Simulation summary

Ti₁₁Ni₄ (P4₂/mnm)
functional: r²SCAN
distance between nearest titanium atoms: 2.38 Å
closest Ti–Ni contact distance: 2.49 Å

tetragonal AlInAs₂(100) [zincblende (110)] with an InSe(0001) (P6₃/mmc) overlayer
functional: r2SCAN+rVV10
work of interfacial separation: 0.202 J/m^2
minimum atom–atom distance between film and substrate: 3.44 Å
interfacial dipole: -0.0211 eV

W₃Se₄S₂ (P-6m2), Se-on-S antisite, Δμ at the growth limit of lowest defect ΔHf
functional: r2SCAN+rVV10 with HSE06 band edges
remark: The perfect crystal gains by a distortion that a defect or a carrier set off in another calculation, so it is probably unstable at 0 K, and these numbers are for the undistorted form; Its formation energy is below zero at every Fermi level, so either the crystal takes up this defect in bulk, or a competing phase that would limit it isn't listed
E_form at the VBM (q = 0): -0.12 eV
E_form at the VBM (q = -1): 1.59 eV

V₈Sn (I4/mmm)
functional: r2SCAN with the coupling to phonons
r2SCAN Sommerfeld coefficient: 47.06 mJ/(mol K²)

La₃YO₆ (Ia-3)
functional: r²SCAN
closest Y–O contact distance: 2.33 Å
closest La–O contact distance: 2.41 Å

ScZrSi₄ (F-43m)
functional: GGA-PBEsol
E_form: -0.38 eV per atom

aramayoite (Ag₃BiSb₂S₆)
functional: r²SCAN
elastic tensor component C11: 69.3 GPa
elastic tensor component C12: 35.0 GPa
elastic tensor component C13: 25.6 GPa
elastic tensor component C22: 54.7 GPa
elastic tensor component C23: 23.6 GPa
elastic tensor component C33: 64.8 GPa

lithium tetraiodoaluminate (LiAlI₄) (I-4)
functional: r2SCAN+rVV10 shifted to the HSE06 gap
long-wavelength refractive index: 1.93
high-frequency relative permittivity: 3.71
refractive index at a wavelength of 589 nm: 1.98
optical anisotropy Δn in the long-wavelength limit: 0.001
optical birefringence at 589 nm: 0.000
V-number: 24

V₂CrRu (P4/mmm)
functional: r²SCAN
total magnetic moment per atom: 0.01 μ_B/atom

Fr₂DyAgCl₆ (Fm-3m)
functional: r2SCAN+rVV10
remark: 4f levels left out
E_hull: 0.0 meV per atom
crystallographic density Dx: 5.09 g cm⁻³
formation energy with SOC: -2.212 eV per atom

K₃LiPtO₄ (C2/c)
functional: HSE
calculated minimum direct band gap: 1.59 eV
calculated Eg^SOC: 1.66 eV
crystallographic density Dx: 4.29 g cm⁻³
energy above the lowest-energy combination of other phases: -4 meV per atom

lithium hexafluorotantalate (LiTaF₆) (R-3), F monovacancy
functional: r2SCAN with HSE06 band edges
(1+/0) donor level above the valence band: 6.75 eV
donor ionization energy (1+/0): 1.87 eV